First-principles data

| formula | symmetry | system | functional | remark | result |
|---|---|---|---|---|---|
| BaHfAs2 | P63/mmc | - | optB88-vdW | - | volume 27.0 Å³/atom |
| BeAs2 | C2/c | (110)-oriented surface, terminated by 2 As over BeAs | DFT-r2SCAN | - | tensile surface stress averaged over directions 0.4 N/m |
| Co3AuSi6 | R-3m | - | DFT-r2SCAN | - | reflectance (450 nm) 38 %; reflectance (550 nm) 42 %; reflectance (633 nm) 46 %; reflectance (650 nm) 48 % |
| IrGe2 | Pnnm | - | DFT-r2SCAN | - | absorption of a small sphere in water (400 to 700 nm) 10 μm²/μm³; absorption of a small sphere in water (700 to 1350 nm) 7.9 μm²/μm³ |
| Cs2Th(AsO4)2 | I41/amd | - | DFT-HSE06 | - | electronic permittivity 2.81; refractive index 1.68; birefringence 0.015; reflectance below the gap 0.064; electronic polarisability 22.6 Å³ per formula unit |
| Cs2U3ReO12 | R-3m | - | DFT-HSE06 | - | calculated least direct gap 2.35 eV |
| Hf3Ge | P1 | neutral Ge_i defect, 32 atoms per supercell | DFT-r2SCAN | - | largest shift of a host atom 0.408 Å |
| Sc6Ge2AsS3 | C2/m | - | DFT-r2SCAN | - | permittivity at 633 nm (ε1) 5.4; permittivity at 633 nm (ε2) 13 |
| Sc3O2S2 | R-3m | - | anisotropic Eliashberg theory in PBEsol | - | superconducting temperature by anisotropic Eliashberg theory 28.7 K |
| La3Au4Si4 | Immm | - | DFT-r2SCAN | - | states at the Fermi level per eV per atom of its element (La 5d) 0.41; states at the Fermi level per eV per atom of its element (La 4f) 0.046; states at the Fermi level per eV per atom of its element (Au 5d) 0.091; states at the Fermi level per eV per atom of its element (Si 3p) 0.22 |
| MgZn2SbAs | C2/m | - | DFT-HSE06 | doubtful: it includes the strain energy of another functional's geometry | energy of mixing from MgZn2As2 and MgZn2Sb2 in the P-3m1 structure 25.73 meV/atom |
| RbPbCl3 | Pnma | - | DFT-HSE06 | - | calculated band gap 4.14 eV |